formula & symmetry & system & method & remark & formation energy with Fermi level in mid gap [eV] \\
\hline
BaAsSe3 & P21/c & I on Se's site, site 4e at 0.36 0.5 0.27, in the growth that favours it most & r2SCAN+rVV10 with HSE06 band edges & - & 1.60 \\
orthorhombic TiGeO$_{4}$ & Cmmm, #65 & Ge-site Sb, Δμ at the growth limit of lowest defect ΔH$_{f}$ & r2SCAN with HSE06 band edges & further charges may be stable & -0.98 \\
cubic antiperovskite Ca$_{3}$GeO & - & O self-interstitial, Δμ at the growth limit of lowest defect ΔH$_{f}$ & r2SCAN with HSE06 band edges & further charges may be stable & 2.18 \\
cubic yttrium(III) carbonate (Y$_{2}$(CO$_{3}$)$_{3}$) & I2$_{1}$3, #199 & O-site N, Wyckoff 24c, x = 0.0, y = 0.37, z = 0.27, in the chemical potential limit that most favors the defect & r2SCAN with HSE06 band edges & - & 2.76 \\
monoclinic Bi$_{2}$AgSe$_{3}$Cl & P2$_{1}$/m, #11 & Se-site N, 2e site, x = 0.05, y = 0.25, z = 0.15, in the growth limit that most favours the defect & r2SCAN+rVV10 with HSE06 band edges & - & 3.03 \\
Lu6Ge4O17 & P2/c & F on O's site, site 4g at 0.49 0.42 0.61, in the growth that favours it most & r2SCAN with HSE06 band edges & - & 0.08 \\
Sm(IO3)3 & P21/c & S on O's site, site 4e at 0.36 0.66 0.05, in equilibrium with the phases into which the crystal would decompose & r2SCAN with HSE06 band edges & further charges may be stable & 8.09 \\
BaPdTeO6 & P312 & O vacancy, in equilibrium with the phases into which the crystal would decompose & r2SCAN with HSE06 band edges & - & 1.89 \\
sodalite-type tetracalcium trialuminate & - & Al on the Ca site, Δμ at the growth limit of lowest defect ΔH$_{f}$ & r2SCAN with HSE06 band edges & - & -0.28 \\
orthorhombic ZnSiAsP & I2$_{1}$2$_{1}$2$_{1}$, #24 & vacancy on the Zn sublattice, Δμ at the growth limit of lowest defect ΔH$_{f}$ & r2SCAN with HSE06 band edges & further charges may be stable & 1.53 \\
BaAgSF & P4/nmm & La on Ba's site, in the growth that favours it most & r2SCAN with HSE06 band edges & further charges may be stable & 0.38 \\
Y$_{3}$Al$_{5}$O$_{12}$ garnet & - & Al-site Si, 24d (0.38, 0, 0.25), at the defect's most favourable chemical potentials & r2SCAN with HSE06 band edges & further charges may be stable & -1.31 \\
CuAlTeSe & Cc & Mg on Cu's site, in the growth that favours it most & r2SCAN with HSE06 band edges & further charges may be stable & 1.09 \\
rhombohedral magnesium orthovanadate (Mg$_{3}$V$_{2}$O$_{8}$) & R$\bar{3}$m, #166 & O-site N, lattice site 18h, frac. coords 0.15 0.85 0.58, in the growth limit where the defect forms most readily & r2SCAN with HSE06 band edges & - & 3.39 \\
tetragonal ordered Mg$_{0.2}$Cd$_{0.8}$Se & I$\bar{4}$, #82 & vacancy on the Mg sublattice, Δμ at the growth limit of lowest defect ΔH$_{f}$ & r2SCAN+rVV10 with HSE06 band edges & further charges may be stable & 1.82 \\
orthorhombic BaSbO$_{2}$Cl & Cmcm, #63 & Sb-site Sn, Δμ at the growth limit of lowest defect ΔH$_{f}$ & r2SCAN with HSE06 band edges & - & 0.63 \\
SrMgB2O5 & P21/c & Si on B's site, site 4e at 0.36 0.63 0.12, in the growth that favours it most & r2SCAN with HSE06 band edges & - & 0.87 \\
triclinic Ca$_{2}$BaSi$_{3}$O$_{9}$ & P$\bar{1}$, #2 & Si-site Al, Wyckoff position 2i (0.38, 0.4, 0.78), at the chemical potential limit that most favours the defect & r2SCAN with HSE06 band edges & further charges may be stable & -0.06 \\
diopside (calcium magnesium metasilicate) & C2/c, #15 & vacancy on the Ca sublattice, Δμ at the growth limit of lowest defect ΔH$_{f}$ & r2SCAN with HSE06 band edges & - & 0.37 \\
orthorhombic Bi$_{2}$Ba$_{2}$O$_{7}$ & Imma, #74 & Ba-site K, Wyckoff position 4c at (0.25, 0.25, 0.25), chemical potentials set by the host's decomposition phases & r2SCAN with HSE06 band edges & further charges may be stable & 1.52 \\
GaTeCl & Pnnm & interstitial H, in the growth that favours it most & r2SCAN+rVV10 with HSE06 band edges & - & 1.78 \\
chalcopyrite-ordered GaSb$_{0.5}$As$_{0.5}$ & - & vacancy on the Ga sublattice, Δμ at the growth limit of lowest defect ΔH$_{f}$ & r2SCAN+rVV10 with HSE06 band edges & - & 2.04 \\
Ag2InAlSe4 & I-4 & Ag on In's site, in the growth that favours it most & r2SCAN+rVV10 with HSE06 band edges & further charges may be stable & 1.02 \\
monoclinic AgAcCaTe$_{3}$ & P2$_{1}$/m, #11 & Ca-site Er, Δμ at the growth limit of lowest defect ΔH$_{f}$ & r2SCAN+rVV10 with HSE06 band edges & - & -0.11 \\
GeSi2O6 & C2/c & Si on Ge's site, in the growth that favours it most & r2SCAN with HSE06 band edges & Its formation energy is below zero at every Fermi level, so either the crystal takes up this defect in bulk, or a competing phase that would limit it isn't listed & -0.36 \\
monoclinic lutetium niobate (LuNbO$_{4}$) & P2/c, #13 & vacancy on the Lu sublattice, Δμ at the growth limit of lowest defect ΔH$_{f}$ & r2SCAN with HSE06 band edges & further charges may be stable & 2.49 \\
YAB (yttrium aluminum borate) & R32, #155 & B-site Si, 9e site, x = 0.56, y = 0, z = 0.5, in the growth limit that most favours the defect & r2SCAN with HSE06 band edges & further charges may be stable & 1.24 \\
tetragonal Ag2BeGeS4 & I-4 & N substituting for S, under the most favorable growth conditions for the defect & r2SCAN with HSE06 band edges & - & 2.21 \\
hexagonal Ga2S3 & P61 & Sm on Ga's site, site 6a at 0.01 0.33 0, in the growth that favours it most & r2SCAN with HSE06 band edges & - & 1.50 \\
AgCuAl2Te4 & I-4 & Al on Cu's site, in the growth that favours it most & r2SCAN+rVV10 with HSE06 band edges & - & 1.81 \\
tetragonal Cu$_{2}$AgSbS$_{4}$ & I$\bar{4}$2m, #121 & vacancy on the Ag sublattice, Δμ at the growth limit of lowest defect ΔH$_{f}$ & r2SCAN with HSE06 band edges & further charges may be stable & 0.41 \\
tetragonal AgSrSF & P4/nmm, #129 & vacancy on the S sublattice, Δμ at the growth limit of lowest defect ΔH$_{f}$ & r2SCAN with HSE06 band edges & further charges may be stable; The perfect crystal gains by a distortion that a defect or a carrier set off in another calculation, so it is probably unstable at 0 K, and these numbers are for the undistorted form & 1.79 \\